Computed values

- C2 Cr1 Mo2 N2 W1 (P-3m1): MACE-MPA-0 (machine-learned potential) (remark: without LO-TO splitting) top optical phonon 644 cm⁻¹
- Rb3Cd2Cl7 (I4/mmm): HSE06 (remark: without LO-TO splitting) top optical phonon 232 cm⁻¹
- Ba5 F2 N4 Zr1 (Amm2): r²SCAN (remark: has imaginary modes; without LO-TO splitting) top optical phonon 637 cm⁻¹
- Au2 Nb1 V1 (P4/mmm), under biaxial strain of +0.75% in the (110) plane: optPBE-vdW (remark: without LO-TO splitting) top optical phonon 191 cm⁻¹
- ordered KTaSe1.5S0.5 (P3m1): PBEsol (remark: without LO-TO splitting) top optical phonon 366 cm⁻¹
- Be1 Hg1 S2 (Pmn21): r²SCAN (remark: without LO-TO splitting) top optical phonon 557 cm⁻¹
- Nb2 Ru1 (P-3m1), at 8 GPa: HSE06 (remark: without LO-TO splitting) top optical phonon 269 cm⁻¹
- zinc silicate (P-3m1): PET-OMAD-S (machine-learned potential) (remark: without LO-TO splitting) top optical phonon 913 cm⁻¹